{"formula": "Hg1 S5 Se1 Zn5", "sg": "P3m1, No. 156", "case": "uniaxial strain ε = -0.8% along [0001]", "xc": "AM05", "median of the energy distribution of optical transitions [eV]": 5.582}